crystal	case	functional	remark	result
amorphous Nb2O5	Ga on Nb's site	HSE06 hybrid DFT	this method failed its lab check; a learned potential made the glass	standard deviation over sites of the 0/-1 transition level above the valence band edge 0.39 eV; standard deviation over sites of the -1/-2 transition level above the valence band edge 0.28 eV; standard deviation over sites of the 0/-2 transition level above the valence band edge 0.18 eV
a-HfSiO₄	Na interstitial defect	HSE06 hybrid DFT	this method failed its lab check; a learned potential made the glass; the carrier often lies away from the defect	standard deviation over sites of the +1/0 transition level above the valence band edge 0.17 eV
a-Ta₂O₅	C interstitial defect	HSE06 hybrid DFT	this method failed its lab check; a learned potential made the glass; often metastable	standard deviation over sites of the +1/0 transition level above the valence band edge 0.35 eV; standard deviation over sites of the 0/-1 transition level above the valence band edge 0.23 eV; standard deviation over sites of the +1/-1 transition level above the valence band edge 0.26 eV; standard deviation over sites of the -1/-3 transition level above the valence band edge 0.19 eV
a-ZrSiO₄	Cu interstitial defect	HSE06 hybrid DFT	this method failed its lab check; a learned potential made the glass; the carrier often lies away from the defect	standard deviation over sites of the +3/+2 transition level above the valence band edge 0.12 eV